Simulation summary

Q: What does r2SCAN meta-GGA give for Hf2 In3 Ti3 (Immm, no. 71)?
A: The states at Fermi level with spin-orbit coupling is 0.51 per eV per atom.

Q: What does r2SCAN meta-GGA give for CaPd6Sn6 (Immm)?
A: The states at Fermi level with spin-orbit coupling is 0.43 per eV per atom.

Task: estimate the r2SCAN meta-GGA result for Au1 Co3 Zr8 (C222, no. 21).
Answer: states at Fermi level with spin-orbit coupling 1.14 per eV per atom

Q: What does r2SCAN meta-GGA give for TiV5Ir2 (P-4m2)?
A: The states at Fermi level with spin-orbit coupling is 0.57 per eV per atom and the cohesive energy with spin-orbit coupling is 5.65 eV/atom.

Q: What does r2SCAN meta-GGA give for Au1 Bi2 Pd2 (C2/m, no. 12)?
A: The states at Fermi level with spin-orbit coupling is 0.44 per eV per atom.

Task: estimate the r2SCAN meta-GGA result for Co1 In1 La4 Te1 (Cmcm, no. 63).
Answer: states at Fermi level with spin-orbit coupling 0.69 per eV per atom

Q: What does r2SCAN meta-GGA give for Co5Ni2Pt (Pmmn)?
A: The states at Fermi level with spin-orbit coupling is 0.64 per eV per atom and the cohesive energy with spin-orbit coupling is 4.72 eV/atom.

Task: estimate the r2SCAN meta-GGA result for AuCr2Se4 (Fd-3m).
Answer: states at Fermi level with spin-orbit coupling 0.38 per eV per atom

Task: estimate the r2SCAN meta-GGA result for Pd4Au5In (P-1).
Answer: states at Fermi level with spin-orbit coupling 0.27 per eV per atom

Task: estimate the r2SCAN meta-GGA result for Ag1 Au1 Hf4 N2 (Amm2, no. 38).
Answer: states at Fermi level with spin-orbit coupling 0.27 per eV per atom

Q: What does r2SCAN meta-GGA give for In1 Ru4 Sn6 (I-42m, no. 121)?
A: The states at Fermi level with spin-orbit coupling is 0.56 per eV per atom.

Task: estimate the r2SCAN meta-GGA result for Au2 Ga1 In1 Y1 (P4/nmm, no. 129).
Answer: states at Fermi level with spin-orbit coupling 0.44 per eV per atom